MnNiTlSe3 [P21/m] by r2SCAN meta-GGA -> plasma energy 1.87 eV, rms Fermi velocity ⟨v_F²⟩^(1/2) 2.61 ×10⁵ m/s, ρλ 40.1 ×10⁻¹⁶ Ω m², min. plasma freq. 1.05 eV, highest plasma frequency ωp in any direction 2.65 eV, resistivity–mean free path product along the best axis 22.2 ×10⁻¹⁶ Ω m²